Computed values

monoclinic Ag2Zn2SiO5 (space group P2_1, monoclinic) was studied in DFT (r2SCAN), where its cell volume equals 253.8 Å³, its number of atoms in the cell equals 20 and its volume per atom equals 12.69 Å³.
cubic NaHg3 (space group Pm-3m, cubic) was studied in DFT (PBEsol), where its cell volume equals 93.01 Å³ and its number of formula units Z equals 1.
Within DFT (r2SCAN), tetragonal Ag9InAl2 (space group P4/mmm, tetragonal) is found to have a cell volume (Z = 1) of 206.4 Å³.
rhombohedral CsBiIn2Br6 (space group R3, rhombohedral) was studied in r2SCAN+SOC, where its cell volume (hexagonal axes, Z = 3) equals 1244 Å³ and its volume per atom equals 41.47 Å³.
Within DFT (r2SCAN), orthorhombic Th3SiC (space group Cmcm, orthorhombic) is found to have a cell volume (20 atoms) of 483.8 Å³.
monoclinic BiTa2S7 (space group C2/m, monoclinic) was studied in r2SCAN+rVV10, where its cell volume (Z = 4) equals 812.4 Å³.
Y2CrRuO7 (space group Imma) was studied in r2SCAN+U, where its cell volume (44 atoms) equals 513.5 Å³ and its volume per atom equals 11.67 Å³.
Within DFT (PBEsol), CsAgBr2F (space group I4/mmm) is found to have a cell volume of 553.8 Å³ and a number of formula units Z of 4.
Within hybrid DFT (HSE06), rhombohedral Ba2LaSbO6 (space group R-3, rhombohedral) is found to have a cell volume (hexagonal axes) of 481.2 Å³ and a number of formula units Z of 3.
Hf3Al2 (space group P42/mnm) was studied in r2SCAN+rVV10, where its cell volume equals 388.4 Å³ and its number of formula units Z equals 4.
AgBi2F8 (space group C2/m) was studied in DFT (PBEsol), where its cell volume (Z = 2) equals 299.9 Å³.
silver indium telluride chalcopyrite was studied in HSE06+D3, where its cell volume equals 517.1 Å³ and its number of atoms in the cell equals 16.
Within DFT (PBEsol), IrPd2Sn4 (space group R-3m) is found to have a cell volume (hexagonal axes, 21 atoms) of 433.1 Å³.
Within r2SCAN+rVV10, orthorhombic MgZn3O4 (space group Cmcm, orthorhombic) is found to have a cell volume (32 atoms) of 391.3 Å³.
Au6Ag2Zn3 (space group C2/m) was studied in r2SCAN+D4+SOC, where its cell volume equals 356.2 Å³, its number of formula units Z equals 2 and its volume per atom equals 16.19 Å³.
Mo2SnC (space group P-6m2) was studied in hybrid DFT (HSE06), where its cell volume (Z = 1) equals 56.90 Å³.